First-principles data

Crystal & Space group & System & Method & Remark & Result \\
\hline
CuMg₂GaSe₄ & I4̄2m & electrons in the conduction band & HSE06 with spin–orbit coupling & - & Seebeck coefficient at 300 K (doping 1e+18 per cm³) -271 μV/K; Seebeck coefficient at 300 K (doping 1e+19 per cm³) -105 μV/K; Seebeck coefficient at 300 K (doping 1e+20 per cm³) -28 μV/K \\
CaLa₂Ru₆P₆ & Immm & - & DFT-r2SCAN & - & interband ε2 (3 eV) 12; interband ε2 (5 eV) 10 \\
RbKCeCl₆ & P3̄1c & - & r2SCAN+rVV10 & - & mean Bader charge (Rb) 0.89 e; mean Bader charge (K) 0.87 e; mean Bader charge (Ce) 2.22 e; mean Bader charge (Cl) -0.66 e \\
NbRu₆Ga₅ & Cmmm & - & DFT-r2SCAN & - & colour CIELAB (L*) 73; colour CIELAB (a*) -3; colour CIELAB (b*) -5; colour CIELAB (C*) 6 \\
Ag₂HgSI₂ & Cmc2₁ & electrons in the conduction band & HSE06 with spin–orbit coupling & - & Seebeck coefficient at 900 K (doping 1e+18 per cm³) -470 μV/K; Seebeck coefficient at 900 K (doping 1e+19 per cm³) -276 μV/K; Seebeck coefficient at 900 K (doping 1e+20 per cm³) -110 μV/K \\
Sc₂Zn₁₅Ga₂ & R3̄m & - & DFT-r2SCAN & - & electrons per atom (filled shells, Ga 4p) 3.2; band centre from the Fermi level (filled shells, Ga 4p) -4.03 eV \\
Nb4V2Si5 & Ibam & - & DFT-r2SCAN & - & rms displacement along one axis at 298 K (Nb) 0.057 Å; rms displacement along one axis at 298 K (V) 0.058 Å; rms displacement along one axis at 298 K (Si) 0.065 Å \\
Rb₃ScTh₂Te₆ & C2/m & - & r2SCAN+rVV10 & - & states at Fermi level with spin-orbit coupling 0.57 per eV per atom \\
Y₂Ni₂Ge & C2/c & - & DFT-r2SCAN & - & field gradient Vzz (Ge) -0.82 ×10²¹ V/m²; field gradient's asymmetry (Ge) 0.57; quadrupole coupling size (Ge) 3.90 MHz; highest NQR line (Ge) 0.633 MHz \\
AgZn₃GaS₅ & P1 & Ga-site Mg (Mg(Ga)), 1a site at (0.01, 0.19, 0.6) & r2SCAN with HSE06 band edges & further charges may be stable & transition level above valence band (0/-1) 0.38 eV; transition level below conduction band (0/-1) 2.47 eV \\
Pb₃Cd₃(BO₃)₄ & P6₃/m & - & DFT-r2SCAN & - & static dielectric constant 31.3 \\
RbAgO & I4/mmm & - & DFT-r2SCAN & - & highest polar longitudinal frequency 542 cm-1 \\
NiIrCu₂ & P4mm & - & DFT-r2SCAN & - & absorption of a small sphere in water (400 to 700 nm) 14 μm²/μm³; absorption of a small sphere in water (700 to 1350 nm) 2.7 μm²/μm³ \\
Fe₃Ga & Pm3̄n & - & DFT-r2SCAN & - & field gradient Vzz (Fe) -5.52 ×10²¹ V/m²; field gradient's asymmetry (Fe) 0.00; field gradient Vzz (Ga) 0.00 ×10²¹ V/m² \\
Cu₃Ag₂In₈ & Cmmm & - & DFT-r2SCAN & - & states at the Fermi level 0.32 per eV per atom \\
Cs2Ce2S5 & Cmce & - & r2SCAN+rVV10 & - & distance to the next valence band 0.00 eV \\